DFT results

NiPt2F8 [#12] by r²SCAN+U -> elastic constant (C11) 132 GPa, elastic constant (C12) 35.8 GPa, elastic constant (C13) 25.3 GPa, elastic constant (C22) 168 GPa, elastic constant (C23) 36.8 GPa, elastic constant (C33) 124 GPa
Cu3Nb2O8 [P-1], neutral O vacancy, site 2i at 0.36 0.74 0.37, O-rich by r²SCAN -> unrelaxed formation energy 4.56 eV, change of net moment 2 μB
CsBaMnS4 [#11] by r²SCAN+rVV10 -> volume 28.8 Å³/atom
a-Ge0.09As0.24Sb0.21Se0.46 by r²SCAN (remark: a learned potential made the glass) -> static dielectric constant 16.333
Fr4US5 [I4] by r²SCAN+rVV10 -> energy above hull 0.0 meV/atom, density 5.75 g/cm³, formation energy with spin-orbit coupling -1.422 eV/atom
SrCu2GeSe4 [#40] by r²SCAN -> energy above hull 12 meV/atom, cohesive energy 3.76 eV/atom, density 5.24 g/cm³; vs experiment: density = 5.279 g/cm³ (orthorhombic, single crystal, from X-ray cell)
ordered Sr0.5Ca0.5Zn2 [#44] by r²SCAN -> elastic constant (C11) 98.5 GPa, elastic constant (C12) 17.7 GPa, elastic constant (C13) 34.5 GPa, elastic constant (C22) 79.9 GPa, elastic constant (C23) 28.3 GPa, elastic constant (C33) 62.8 GPa
Pd2Si(11-21) (P-62m)/Ga2O3(01-12) (R-3c) interface by r²SCAN+rVV10 with HSE06 band edges (remark: this method failed a lab check: a barrier's change between two metals on one substrate) -> electron barrier 1.05 eV, hole barrier 3.59 eV